Computed values

Q: What does DFT (PBEsol) give for a neutral H interstitial in GdAgCu4 (F-43m) (24-atom cell, from the pure elements)?
A: The defect formation energy is 0.07 eV.

Q: What does r2SCAN meta-GGA give for the neutral Va(Cd) defect (site 5 of 6) in Cd8S7Se (Pmm2, orthorhombic) (pure-element reservoirs, 32-atom supercell)?
A: The defect formation energy is 4.23 eV.

Q: What does r2SCAN meta-GGA give for the neutral Va(Nb) defect in BaNb4O6 (barium niobium oxide) (P4/mmm, tetragonal) (2e (0, 0.5, 0.5), Nb-rich environment)?
A: The defect formation energy is 2.57 eV.

Q: What does DFT (PBEsol) give for the neutral Va(Ir) defect in intermetallic Ir4Co (C2/m, monoclinic) (supercell of 30 atoms, under cobalt-rich conditions) (remark: doubtful: it relaxed to a cell whose proportions differ from the given one's by over 8%)?
A: The defect formation energy is 2.19 eV.

Q: What does HSE06+D3(BJ) give for the neutral Se(Sn) defect (site 2 of 4) in Sn4GeS4Se6 (P3m1, trigonal) (pure-element reservoirs, 45-atom supercell) (remark: doubtful: it includes the strain energy of another functional's geometry)?
A: The defect formation energy is 2.08 eV.

Task: estimate the optB88-vdW result for the neutral Va(Al) defect (site 3 of 4) in InGa2Al4N7 (indium gallium aluminum nitride) (R3m, rhombohedral) (pure-element reservoirs, 42-atom supercell) (remark: doubtful: it includes the strain energy of another functional's geometry).
Answer: defect formation energy 8.91 eV

Task: estimate the rVV10 result for the neutral Pt(Se) defect (site 9 of 9) in VPt4SSe9 (P3m1, trigonal) (pure-element reservoirs, 45-atom supercell).
Answer: defect formation energy 0.89 eV

Task: estimate the r2SCAN meta-GGA result for a neutral Si vacancy in BaAu3Si (R3) (35-atom cell, from the pure elements) (remark: doubtful: it includes the strain energy of another functional's geometry).
Answer: defect formation energy 1.34 eV